With r²SCAN, we obtain for K<sub>3</sub>Na<sub>2</sub>AlF<sub>9</sub> (P-3m1) a unit cell volume (15 atoms) of 209.2 Å³. Calculations on TiTa<sub>2</sub>VS<sub>8</sub> (P2/m) with rVV10 yield a unit cell volume of 234.5 Å³, a number of atoms in the cell of 12 and a volume per atom of 19.55 Å³. With PBEsol, we obtain for Zr<sub>3</sub>Co<sub>3</sub>Ge<sub>2</sub>Si (P-62m) a unit cell volume of 133.0 Å³, a number of formula units Z of 1 and a volume per atom of 14.78 Å³. Calculations on Ta<sub>2</sub>VFeCo<sub>2</sub> (C2/m) with HSEsol yield a unit cell volume (12 atoms) of 150.4 Å³.